Simulation summary

crystal	symmetry	system	theory	remark	result
C18H17NO	P-1	-	r2SCAN+rVV10	-	theoretical minimum direct band gap 3.55 eV
NaBiTe2	R-3m	-	PBEsol	-	heat of formation -0.52 eV per atom
ZrTaFeRu	P4mm	-	r2SCAN	-	ρ × λ (worst axis) 14.6 ×10⁻¹⁶ Ω m²; transport spin polarization Pt 34 %
NbMnAs	P-62m	(10-10) surface, 22.3 Å thick film	HSE06	not the ground state; doubtful: it includes the strain energy of another functional's geometry	specific surface energy 1.40 J/m²
SrPd2SnSi	P4/nmm	-	PBEsol + spin-orbit coupling	-	λ 0.59; share of the total EPC constant due to the three lowest-frequency phonon branches 40 %; Tc 1.5 K; anisotropic superconducting transition temperature 1.9 K; McMillan superconducting critical temperature 1.7 K; superconducting transition temperature from the Allen–Dynes formula 1.7 K
BaLaMg2	P4/mmm	-	r2SCAN	-	saturation magnetic polarisation Js 0.018 T; electron spin polarisation at εF -21 %
Y11Mg9Zn4	Cmmm	-	r2SCAN	-	saturation magnetic polarisation Js 0.018 T; electron spin polarisation at εF -2 %
TlSn2Br5	Pna21	(010) surface	r2SCAN+rVV10	-	specific surface energy 0.22 J/m²
La2MnAgAs2O2	P-4m2	-	r2SCAN	-	ρ × λ (worst axis) 132 ×10⁻¹⁶ Ω m²; transport spin polarization Pt 100 %
SrZnB2O5	C2	-	LDA	doubtful	hole conductivity effective mass (directional harmonic mean) 2.529 m₀
LiFeRh2O5	P21/m	-	r2SCAN+U	-	largest atom-resolved magnetic moment 3.30 μB; saturation magnetic polarisation Js 0.00 T
C13H9ClCu2N4	P-1	-	r2SCAN + spin-orbit coupling	-	spin splitting ΔEVB 0.00 meV; spin-splitting parameter α of the valence band 0.00 eV Å; SOC-induced conduction-band spin splitting 0.00 meV; conduction-band spin-splitting coefficient α 0.00 eV Å